Computed values

Within DFT (r2SCAN), Y4NiIn3 in P4/mmm is found to have a volume of the conventional unit cell (8 atoms) of 196.9 Å³. Li₄H₁₆As₃PC₄O₁₂ in P1 was studied in r²SCAN+D3(BJ) (remark: doubtful: the cell isn't fully relaxed), where its unit-cell volume equals 407.2 Å³ and its number of formula units Z equals 1. ordered InTe₀.₅Se₀.₅ in R3m was studied in PBE+D3(BJ)+SOC, where its volume of the unit cell (hexagonal axes) equals 385.5 Å³ and its number of atoms in the cell equals 12. ZnGeP₂ in Aem2 was studied in SevenNet-l3i5 (machine-learned potential), where its unit cell volume equals 659.8 Å³, its number of formula units Z equals 8 and its volume per atom equals 20.62 Å³. Within DFT-PBE, KYS₂ in R3̄m is found to have a unit cell volume (hexagonal axes) of 312.8 Å³ and a number of formula units Z of 3. Within SevenNet-0 (machine-learned potential), FeCoF₄ in Cmmm is found to have a unit cell volume (12 atoms) of 150.4 Å³. Sc₂InGaO₆ in P6̄m2 was studied in MACE-MPA-0 (machine-learned potential), where its cell volume V (10 atoms) equals 124.1 Å³. ScPb in Cmcm was studied in hybrid DFT (HSE06), where its volume of the unit cell equals 200.6 Å³ and its number of formula units Z equals 4. rock-salt AlAs in Fm-3m was studied in DFT (r2SCAN), where its unit cell volume (Z = 4) equals 145.5 Å³. Within DFT (r2SCAN), SrMg₉Ag₃ in C2/m is found to have a cell volume V of 579.0 Å³ and a number of formula units Z of 2. RbPd₂Se₃ in R3̄m was studied in r²SCAN+rVV10, where its cell volume (hexagonal axes, Z = 6) equals 932.4 Å³. Within DFT-PBEsol, MgTiCuPt in F4̄3m is found to have a cell volume of 236.8 Å³, a number of formula units Z of 4 and a volume per atom of 14.80 Å³. K₄AgCl₅ in R3̄m was studied in DFT (LDA), where its unit cell volume (hexagonal axes) equals 775.1 Å³ and its number of formula units Z equals 3. Within DFT (r2SCAN), Cu₄Al₃ in R3̄ is found to have a unit-cell volume (hexagonal axes) of 530.0 Å³ and a number of formula units Z of 6. Li5Ni8Al5O18 in C2/m was studied in r²SCAN+U, where its volume of the conventional unit cell (Z = 2) equals 620.6 Å³. Within rev-vdW-DF2, AlAsSe3 in Cmc21 is found to have a volume of the unit cell (20 atoms) of 455.4 Å³.